DFT results

monoclinic RhPt$_{2}$Sn$_{4}$ (C2/m)
functional: HSE
volume of the unit cell (Z = 2): 289.9 Å³

Ba2HfOS3 (Immm)
functional: HSE
volume of the unit cell: 338.3 Å³
number of formula units Z: 2
volume per atom: 24.16 Å³

cubic IrMn$_{3}$N (Pm$\bar{3}$m)
functional: GGA-PBEsol
remark: doubtful
volume of the unit cell (5 atoms): 51.28 Å³

Ti2Ru (P-3m1)
functional: r²SCAN
volume of the unit cell: 91.30 Å³
number of atoms in the cell: 6
volume per atom: 15.22 Å³

delta-molybdenum mononitride (P6$_{3}$mc)
functional: r²SCAN
volume of the unit cell (16 atoms): 160.7 Å³

Fe2Co2RhIr3 (P4/mmm)
functional: r²SCAN
volume of the unit cell: 106.8 Å³
number of formula units Z: 1

trigonal Rh$_{2}$Ga$_{2}$Sn (P$\bar{3}$m1)
functional: PET-OMAD-S (machine-learned potential)
volume of the unit cell: 83.67 Å³
number of formula units Z: 1
volume per atom: 16.73 Å³

orthorhombic LiNbN$_{2}$ (Fdd2)
functional: r2SCAN+rVV10
volume of the unit cell: 321.9 Å³
number of formula units Z: 8